crystal, system, method, remark, result
sapphire (Al₂O₃), C-Mg pair (C_Al–Mg_Al), hybrid DFT (HSE06), -, magnetic moment (q = +2) 2 Bohr magnetons; magnetic moment (q = +1) 1 Bohr magnetons; magnetic moment (q = 0) 0 Bohr magnetons; magnetic moment (q = -1) 1 Bohr magnetons; magnetic moment (q = -2) 0 Bohr magnetons
α-quartz O₂Si, Al-N pair (Al_Si–N_O), hybrid DFT (HSE06), -, magnetic moment (q = +1) 1 Bohr magnetons; magnetic moment (q = 0) 2 Bohr magnetons; magnetic moment (q = -1) 1 Bohr magnetons; magnetic moment (q = -2) 0 Bohr magnetons
diamond (C), Mg-C pair (Mg_C–Cᵢ), hybrid DFT (HSE06), Mg_C–C_i(+2) has rearranged away from the named sites, magnetic moment (q = +2) 0 Bohr magnetons